Simulation summary

compound, symmetry, case, theory, remark, result
Rh5Ge7, I4mm, "As substituting for Ge (site 1 of 3), 1 in 21", r²SCAN+SOC, -, D(E) averaged from about 0.4 eV below to about 0.4 eV above E_F 0.363 states/eV per atom
PtNiCo, "P3_112, trigonal", -, r²SCAN, -, formation energy per atom -0.1 eV/atom
PbMg2SiSb4, "I-4, tetragonal", -0.8% biaxial strain in the (001) plane, HSE12, -, theoretical bandgap energy 0.8 eV
TmTl(111) [Pm-3m] on top of Ru(0001) [P6_3/mmc], -, -, r²SCAN+rVV10, -, interfacial work of separation 3.13 J/m2; minimum atom–atom distance between film and substrate 2.67 angstrom; contact potential difference Φ(film) − Φ(substrate) -2.01 eV
InCoTlF6, "C2/m, monoclinic", -, r²SCAN+U, -, net magnetization 0.0 Bohr magnetons per atom
IrAg2F6, "P4_2/mnm, tetragonal", -, r²SCAN, -, volume per atom 16 Å3/atom
sodium bismuth sulfide, "R-3m, rhombohedral", -, r²SCAN, -, Bi 6s electron count per atom (filled states) 2.0; occupied Bi 6s band center relative to the valence band maximum -9.58 eV; Bi 6p electron count per atom (filled states) 2.1; S 3p electron count per atom (filled states) 4.9; occupied S 3p band center relative to the valence band maximum -1.84 eV
TlScK2I6, "R3, rhombohedral", -, GGA-PBEsol, -, static dielectric constant κ 10
BeBaAsH, "P4/nmm, tetragonal", -, r²SCAN, -, "hole effective mass m_h* in the (001) plane 0.57 m0; c-axis hole mass m_h,c 21 m0"
Cu2Nb, "P6/mmm, hexagonal", -, r²SCAN, doubtful, D(E) averaged from about 0.4 eV below to about 0.4 eV above E_F 0.302 states/eV per atom
Sc6Se2S, P21/c, -, r²SCAN, -, shear modulus 43 GPa; elastic modulus 107 GPa
GaZn5Ca2, "Cmcm, orthorhombic", -, r²SCAN, -, plasma frequency 4.09 eV; root-mean-square Fermi velocity 5.10 ×10⁵ m/s; bulk resistivity × electron mean free path 16.3 ×10⁻¹⁶ Ω m²; min. plasma freq. 3.33 eV; maximum Drude plasma frequency 4.72 eV; ρ_0λ along the best axis 12.5 ×10⁻¹⁶ Ω m²
Ga6CoCa2, "P-3m1, trigonal", -, r²SCAN, -, electric field gradient V_zz at Ca 1.25 ×10²¹ V/m²; EFG asymmetry parameter η at the Ca site 0.00; Ca quadrupolar coupling constant C_Q (absolute value) 1.24 MHz; maximum calcium nuclear quadrupole resonance (NQR) frequency 0.265 MHz; electric field gradient V_zz at Co -2.75 ×10²¹ V/m²; EFG asymmetry parameter η at the Co site 0.00
Lu3MgO, "Pm-3m, cubic", -, r²SCAN, -, volume per atom 21 Å3/atom
thallium bismuth telluride, "R-3m, rhombohedral", Pb_Tl defect, HSE, further charges may be stable, (1+/0) charge transition level above the VBM 0.67 eV; (1+/0) charge transition level below the CBM 0.00 eV
In2Se5, "Cc, monoclinic", CB electrons, HSE06 + SOC, -, peak relaxation-time-normalized power factor at 300 K with S at least 100 μV K⁻¹ in absolute value 2.4 ×10¹⁰ W/(m K² s); peak relaxation-time-normalized power factor at 600 K with S at least 100 μV K⁻¹ in absolute value 6.9 ×10¹⁰ W/(m K² s); peak relaxation-time-normalized power factor at 900 K with S at least 100 μV K⁻¹ in absolute value 17 ×10¹⁰ W/(m K² s)